Simulation summary

In5AlP3As3 (P1), neutral P interstitial, 24-atom cell; PBEsol (remark: doubtful); net spin magnetisation per cell 0.331 μB; maximum local spin moment 0.058 μB
LaCuO₂(112̄0) [R3̄m]/ZrO₂(110) [P2₁/c] heterojunction, lattice match 2; r²SCAN+rVV10 with HSE06 band edges; valence-band offset (LaCuO₂ minus ZrO₂) 1.17 eV; conduction-band offset (LaCuO₂ minus ZrO₂) -0.218 eV
Sb(0001) on ZnF₂(110) (rutile structure); r²SCAN+rVV10 (remark: this method failed a lab check: a work of adhesion's change between two substrates); work of separation W_sep 0.30 J m-2; adhesion energy W_ad (capped at twice the metal's surface energy) 0.30 J m-2; equilibrium contact angle 90 °
GaGeTe/HfS₂ bilayer; r²SCAN+rVV10; binding energy E_b 13.6 meV/Å²; interlayer distance 3.57 Å; interfacial dipole -0.171 eV
Cr₂In (I4/mmm, #139); HSE06; Debye temperature from elastic wave velocities 493.9 K
MgNi₂Al₉ (I4₁/amd, #141); r2SCAN; ε_2^inter(3 eV) 16; ε_2^inter(5 eV) 5.3
DyTeI (Pmmn, #59); r²SCAN+rVV10; hole effective mass along [100] 0.26 m₀; m_h* (∥ b) 0.56 m₀; effective mass of holes in the c direction 39 m₀
YAlN2 (C2/m); LDA; volume per atom 11 Å³ per atom
NbVCTe₂ (P3m1, #156); r²SCAN+rVV10; elastic constant C11 199 GPa; elastic constant C12 57.9 GPa; elastic constant C13 18.0 GPa; elastic constant C33 64.8 GPa; elastic constant C44 22.9 GPa; elastic constant C14 -0.1 GPa
Hf₆MnRu₅ (Immm, #71); r2SCAN; CIELAB lightness 78; a* 0.00; color parameter b* 3; CIELAB chroma 3
rutile tin dioxide (P4₂/mnm, #136), antimony on the tin site neighboring gallium on the tin site (SbSn–GaSn); HSE06; pairing energy (> 0 is attractive) for Ga_{Sn}• + Sb_{Sn}• ⇌ (Ga_{Sn}-Sb_{Sn})•• -0.19 eV; pairing energy (> 0 is attractive) for Ga_{Sn}× + Sb_{Sn}• ⇌ (Ga_{Sn}-Sb_{Sn})• 0.15 eV; pairing energy (> 0 is attractive) for Ga_{Sn}′ + Sb_{Sn}• ⇌ (Ga_{Sn}-Sb_{Sn})× 0.46 eV
Ba3MgSb2O9 (P63/mmc), Sb vacancy; r²SCAN with HSE06 band edges; number of unpaired electrons per defect of charge +2 1; number of unpaired electrons per defect of charge +1 0.00; number of unpaired electrons per defect of charge 0 1; number of unpaired electrons per defect of charge -1 0.00; number of unpaired electrons per defect of charge -2 1
NaSn₂MoF₈ (P1̄, #2); r²SCAN+U; Mo-projected spin moment magnitude from a calculation with spin-orbit coupling 1.74 μB; total spin magnetization with SOC 3.00 μB per formula unit
Al5As3S3 (Pmm2), Al vacancy, site 1a at 0 0 0; r²SCAN with HSE06 band edges (remark: further charges may be stable); number of unpaired electrons per defect of charge +1 0.00; number of unpaired electrons per defect of charge -2 1; number of unpaired electrons per defect of charge -3 0.00
Cs₁₀MoAs₁₄O₃SI₂ (P1, #1), non-spin-polarized; r²SCAN+rVV10; E_f -1.0 eV atom⁻¹
(202̄1)-oriented TiTaB₂N surface (P3m1, #156); PBEsol; γ_surf 3.3 J m-2